DFT results

With r2SCAN+rVV10, we obtain for Sn(100) on NaCl(110) (rock salt structure) (remark: this method failed a lab check: a work of adhesion's change between two substrates) a work of separation W_sep of 0.310 J/m², a min(W_sep, 2γ_metal) of 0.314 J/m² and a wetting angle θ of 118 deg. Calculations on Fm-3m LaBi(100) on Fm-3m Li3Sb(100), fit 3 with r2SCAN+rVV10 (remark: this method failed a lab check: work of separation) yield a work of separation W_sep of 0.719 J/m². Calculations on P4/nmm SnO(001) on Cmme Pb2OClF(010) with r2SCAN+rVV10 yield a work of separation W_sep of 0.21 J/m², a shortest distance across the interface of 3.12 Å and an interfacial dipole shift of -0.06 eV. Calculations on cubic ScPt3(111) on a rhombohedral GeSb2Te4(0001) substrate with r2SCAN+rVV10 (remark: this method failed a lab check: work of separation) yield a work of separation W_sep of 1.43 J/m². With r2SCAN+rVV10, we obtain for I41/a CaZnF4(001) on I-4 ZnGa2S4(100) a work of separation W_sep of 0.73 J/m², a shortest distance across the interface of 1.83 Å and an interfacial dipole shift of -0.79 eV. With r2SCAN+rVV10, we obtain for orthorhombic CrB(010) on a cubic SrTiO3(100) substrate (remark: this method failed a lab check: work of separation) a work of separation W_sep of 2.72 J/m². With r2SCAN+rVV10, we obtain for orthorhombic NbB(010) on a rhombohedral RbLuS2(0001) substrate (remark: this method failed a lab check: work of separation) a work of separation W_sep of 0.25 J/m². With r2SCAN+rVV10, we obtain for trigonal BeF2(10-10) on a rhombohedral InBO3(10-11) substrate, fit 2 a work of separation W_sep of 1.32 J/m² and a shortest distance across the interface of 1.63 Å. With r2SCAN+rVV10, we obtain for cubic Nb3Ge(100) on a hexagonal Ta5N6(10-10) substrate a work of separation W_sep of 4.74 J/m², a shortest distance across the interface of 2.19 Å and a ΔΦ (Nb3Ge relative to Ta5N6) of -0.33 eV. With r2SCAN+rVV10, we obtain for the Ag(111)–BaO-terminated BaZrO3(001) (cubic perovskite structure) interface (remark: this method failed a lab check: a work of adhesion's change between two substrates) a work of separation W_sep of 0.590 J/m², a min(W_sep, 2γ_metal) of 0.586 J/m² and a wetting angle θ of 122 deg. Calculations on P42/mnm TaO2(110) on I41/amd ZrSiO4(110) with r2SCAN+rVV10 (remark: this method failed a lab check: work of separation) yield a work of separation W_sep of 1.09 J/m². With r2SCAN+rVV10, we obtain for the W(110)–C-terminated W2C(110) (ζ-Fe2N structure) interface a work of separation W_sep of 4.45 J/m², a min(W_sep, 2γ_metal) of 4.45 J/m², a wetting angle θ of 82 deg and an interfacial separation of 1.45 Å.